Simulation summary

crystal, symmetry, case, functional, remark, result
molybdenum hemicarbide, "P-31m, #162", dilute point defect F_C, DFT (r2SCAN), with a chemical potential of -0.34 eV for the replaced atom, heat of solution with respect to the pure elemental solute 0.60 eV
ZnSrOSe, "Cmc21, #36", -, DFT (r2SCAN), -, EFG tensor eigenvalue Vzz for Se -11.6 ×10²¹ V/m²; EFG asymmetry parameter η at the Se site 0.70
NiAsTe, P21/c, -, DFT (r2SCAN), -, DOS at EF 0.57 per eV per atom
ScInO3, R-3, "In on Sc's site, in the growth that favours it most", r2SCAN with HSE06 band edges, -, defect formation energy of the 0 charge state for EF at the valence band edge 0.07 eV
BiSn2In, "I-42d, #122", -, r2SCAN+rVV10, -, rigidity modulus 16.2 GPa; elastic modulus (E) 42.7 GPa; ν 0.32; density 6.32 g/cm³; bulk modulus (K) 39.4 GPa; universal anisotropy index A^U 0.56
TeS, "P63mc, #186", -, DFT (LDA), -, electronic DOS in a window of about ±0.2 eV centered on the Fermi energy 0.410 states/eV per atom; Fermi velocity averaged over the Fermi surface 2.887 10⁵ m/s
Ba2IrO4, I4/mmm, "+1.6% biaxial strain in the (100) plane, other dimensions held", r2SCAN+SOC, -, electronic DOS in a window of about ±0.2 eV centered on the Fermi energy 0.442 states/eV per atom
Ga4Au3ScLa2, "P-4m2, #115", -, DFT (r2SCAN), -, width of the hyperbolic frequency range 0.00 eV; avg. Im ε_inter for λ from 800 to 2500 nm 34